First-principles data

compound & space group & functional & result \\
\hline
SnZnSSe & P63mc & vdW-DF-C09 & cell volume V 219.9 Å³; number of formula units Z 2 \\
Ni$_3$PdPt$_2$ & P3m1 & DFT (PBEsol) & unit cell volume 77.70 Å³; number of formula units Z 1 \\
I$_6$Na$_2$RbTl$_3$ & C2/m & PET-OMAD-S (machine-learned potential) & volume of the conventional unit cell 945.9 Å³; number of atoms in the cell 24 \\
HfSnTe4 & Cmc21 & HSE06+D3 & cell volume 696.7 Å³; number of formula units Z 4 \\
In$_3$La & Pm$\bar{3}$m & SevenNet-0 (machine-learned potential) & unit cell volume 110.6 Å³; number of formula units Z 1 \\
As$_2$K$_2$Pt & Cmcm & DFT (r2SCAN) & cell volume V 564.4 Å³; number of atoms in the cell 20 \\
BrHSZr & Cm & HSE06+D3 & unit cell volume (8 atoms) 144.4 Å³; volume per atom 18.06 Å³ \\
O$_2$V(R) & - & DFT (r2SCAN) & volume of the conventional unit cell (6 atoms) 58.58 Å³ \\
Br$_2$RhSc$_2$ & P$\bar{3}$m1 & r²SCAN+rVV10 & unit cell volume 115.9 Å³; number of formula units Z 1; volume per atom 23.17 Å³ \\
Ga$_3$KNa$_2$Te$_6$ & C2/m & PET-MAD-S 1.6 (machine-learned potential) & unit cell volume (24 atoms) 692.9 Å³ \\
BaF$_4$Na$_2$ & Pnma & DFT (r2SCAN) & cell volume (Z = 4) 422.2 Å³ \\
LaBS3 & Pna21 & DFT (r2SCAN) & unit-cell volume (Z = 4) 425.4 Å³; volume per atom 21.27 Å³ \\
In$_2$Mg$_2$Pd & P4/mmm & r²SCAN+rVV10 & cell volume V 201.6 Å³; number of formula units Z 2 \\
AuMnPd$_4$ & P$\bar{1}$ & SevenNet-l3i5 (machine-learned potential) & unit cell volume (6 atoms) 93.99 Å³; volume per atom 15.66 Å³ \\
AsFeMn & F$\bar{4}$3m & DFT (r2SCAN) & volume of the conventional unit cell 177.5 Å³; number of atoms in the cell 12 \\
AgInPt$_2$ & P4/mmm & DFT (r2SCAN) & unit-cell volume 66.68 Å³; number of atoms in the cell 4; volume per atom 16.67 Å³ \\